| crystal | space group | method | frequency of the strongest IR mode [cm-1] | absolute infrared intensity of the most intense band [km/mol] | IR intensity summed over all modes [km/mol] | ωLO,max [cm-1] |
|---|---|---|---|---|---|---|
| SbOF | Pbca | r2SCAN+rVV10 and r2SCAN | 428 | 315 | 1944 | 697 |
| BaO2 | C2/c | r²SCAN | 182 | 313 | 940 | 372 |
| Zn2AlCr3S8 | No. 166 | r2SCAN and HSE06 | 327 | 1826 | 4736 | 420 |
| LiLaP4O12 | No. 15 | r²SCAN | 1231 | 2781 | 13730 | 1328 |
| tetragonal Ag2HgI4 | - | r2SCAN+rVV10 and r2SCAN | 98 | 135 | 340 | 134 |
| K3B3O4(OH)4·2H2O | No. 36 | r²SCAN | 2901 | 3355 | 21610 | 3509 |
| MgCdSn2As4 | No. 82 | r2SCAN+rVV10 and r2SCAN | 286 | 557 | 1645 | 299 |
| La2CoMnO6 | P21/c | r2SCAN+U and PBEsol+U | 417 | 1236 | 9630 | 636 |
| BaAgAuSnSe4 | No. 5 | r2SCAN+rVV10 and r2SCAN | 126 | 140 | 968 | 248 |
| ScSbTe3 | No. 62 | r2SCAN+rVV10 and r2SCAN | 172 | 471 | 1696 | 258 |
| gamma-MnO2 | No. 12 | r2SCAN+U and HSE06 | 512 | 1047 | 3954 | 824 |
| La2Zr2O7 | Cmc21 | r²SCAN | 260 | 2116 | 13818 | 771 |
| BiFeO3 | No. 160 | PBEsol+U | 353 | 1431 | 5490 | 623 |
| Sr3Ga3TaSi2O14 | No. 150 | r²SCAN | 873 | 2211 | 16459 | 1034 |
| SrMoSiO5 | C2/c | r2SCAN+U and PBEsol+U | 610 | 2745 | 9919 | 975 |
| Cs3PtH5 | No. 127 | r²SCAN | 1647 | 2899 | 9193 | 1712 |
| PtSnO4 | No. 109 | r²SCAN | 688 | 1143 | 3724 | 752 |
| Tl2PdCl4 | P4/mmm | r2SCAN+rVV10 and r2SCAN | 317 | 183 | 594 | 326 |
| K2Ge(IO3)6 | No. 148 | r²SCAN | 666 | 5128 | 18569 | 833 |
| N2TeS2 | C2/m | r2SCAN+rVV10 and r2SCAN | 57 | 1303 | 3712 | 308 |
| ZnCr2TiO6 | No. 146 | r2SCAN+U and HSE06 | 474 | 2685 | 9832 | 764 |